Simulation summary

At the RPBE level, YbAl2 [Fd-3m] shows a cell volume V (Z = 8) of 505.0 Å³.

At the r²SCAN level, orthorhombic Bi<sub>2</sub>SeO<sub>6</sub> [Ccce] shows a cell volume V of 502.1 Å³ and a number of atoms in the cell of 36.

According to r2SCAN+U, hexagonal Cs<sub>3</sub>V<sub>2</sub>Cl<sub>9</sub> [P6<sub>3</sub>/mmc] has a cell volume V of 840.6 Å³ and a number of atoms in the cell of 28.

According to GGA-PBEsol, monoclinic Zr<sub>6</sub>ScGa<sub>2</sub>N<sub>3</sub> [C2/m] has a cell volume V (24 atoms) of 390.2 Å³.

According to optB88-vdW, AlN [F-43m] has a cell volume V (8 atoms) of 84.69 Å³.

According to r²SCAN, triclinic AgPtF<sub>6</sub> [P-1] has a cell volume V (8 atoms) of 109.1 Å³.

According to r2SCAN+rVV10, hexagonal CaAuBi [P6<sub>3</sub>mc] has a cell volume V (6 atoms) of 154.0 Å³.

At the r²SCAN level, tetragonal InGa<sub>3</sub>Te<sub>4</sub> [I422] shows a cell volume V of 476.3 Å³ and a number of formula units Z of 2.

At the r2SCAN+rVV10 level, tetragonal KIrSi [P4/nmm] shows a cell volume V (6 atoms) of 138.3 Å³.

According to MACE-MPA-0 (machine-learned potential), UPt2P2 [P4/nmm] has a cell volume V (10 atoms) of 170.7 Å³.

According to GGA-PBEsol, tetragonal Zn<sub>2</sub>TeS [P-4m2] has a cell volume V of 93.43 Å³ and a number of atoms in the cell of 4.

According to r²SCAN, K3AuO3 [P21/c] has a cell volume V (28 atoms) of 514.6 Å³.

At the r2SCAN+rVV10 level, monoclinic Lu<sub>2</sub>ZrO<sub>5</sub> [C2/c] shows a cell volume V of 434.3 Å³ and a number of atoms in the cell of 32.

According to GGA-PBEsol, cubic AuBi [Fm-3m] has a cell volume V (8 atoms) of 198.7 Å³.

At the GGA-PBEsol level, rhombohedral KInS<sub>2</sub> [R-3m] shows a cell volume V (hexagonal axes) of 280.8 Å³ and a number of formula units Z of 3.

According to GGA-PBEsol, diamond cubic Si [Fd-3m] has a cell volume V of 160.6 Å³, a number of atoms in the cell of 8 and a volume per atom of 20.08 Å³.